ordered In$_{0.25}$Ga$_{0.75}$P$_{0.5}$Sb$_{0.5}$ (C2, monoclinic) was studied in r²SCAN, where its cell volume V (16 atoms) equals 408.1 Å³.
OsTiP (P$\bar{6}$2m, hexagonal) was studied in GGA-PBEsol, where its cell volume (9 atoms) equals 122.8 Å³.
Within r²SCAN, Sc$_2$C$_3$N$_6$ (R$\bar{3}$c, rhombohedral) is found to have a cell volume V (hexagonal axes) of 890.3 Å³ and a number of atoms in the cell of 66.
Within r2SCAN+D4, Zn$_2$CdSeTe$_2$ (I$\bar{4}$m2, tetragonal) is found to have a cell volume of 338.5 Å³, a number of formula units Z of 2 and a volume per atom of 28.21 Å³.